Simulation summary

r²SCAN gives B1 RbF a total magnetic moment per atom of 0.0 μB per atom. r²SCAN+rVV10 predicts that Na2BaSbH (space group P4/mbm) has a ΔE_f of -0.7 eV/atom. r²SCAN gives PbSiO3 (space group I-4) a total magnetic moment per atom of 0.0 μB per atom. r²SCAN gives Heusler AlMnAu2 a ΔE_f of -0.4 eV/atom. LDA gives the W-Mo compound WMo (space group P4/nmm) (remark: doubtful) an average electron speed at the Fermi level of 5.108 10⁵ m/s. LDA (VWN) gives HfWVC2 (hafnium tungsten vanadium carbide) (space group R3m) a DOS near E_F (about ±0.2 eV) of 0.324 states/eV per atom. r²SCAN predicts that BaC4O4 (space group I4/mcm) has a ΔE_f of -1.3 eV/atom. r²SCAN predicts that ferruccite (NaBF4) has an ion-clamped dielectric constant of 1.75, a frequency of the lowest-lying optical mode of 41 1/cm, a highest zone-centre phonon wavenumber with the longitudinal-optical (LO) correction of 1182 1/cm and an in-phase vibration frequency of Na and its periodic replicas of 179 1/cm. SCAN predicts that Cd2SeS (space group P-4m2) has a mean atomic volume of 27 Å³/atom. PET-OMat-S (machine-learned potential) gives LaMo2B2 (lanthanum molybdenum boride) (space group I4/mmm) a lowest ω_opt(Γ) (< 0 if imaginary) of 109.1 1/cm. optB88-vdW predicts that otavite (CdCO3) (+0.75% uniaxial strain along [0001]) has a strain energy per atom of 0.109 meV per atom and a uniaxial stress σ (positive in tension) of 0.386 GPa. r²SCAN gives LaFe3Ge (lanthanum iron germanide) (space group Cm) (remark: the magnetic order is undecided) a largest atomic magnetic moment of 2.72 μB, a saturation magnetization of 0.96 T, a magnitude of the spin polarization at the Fermi level of 44 % and a magnetic energy difference ΔE = E_other − E_FM (lowest-energy other order) of 1 meV per magnetic atom. PBEsol gives hcp Cd a DOS near E_F (about ±0.2 eV) of 0.265 states/eV per atom and an average electron speed at the Fermi level of 12.09 10⁵ m/s. VASP (PBE) predicts that zinc-blende SiC(111) with CN bound to its Si face (strain −3%) (remark: counted from the hydrogen-terminated face) has a change in surface stress of -4.52 N/m. r²SCAN+U predicts that Li2FeSiO4 (space group I212121) has a largest atomic magnetic moment of 3.34 μB, a saturation magnetization of 0.00 T and a magnetic energy difference ΔE = E_other − E_FM (lowest-energy other order) of -3 meV per magnetic atom. r²SCAN predicts that the Mg-V-Rh-Pd compound MgV2Rh5Pd4 (space group Pmm2) has a mean atomic volume of 14 Å³/atom.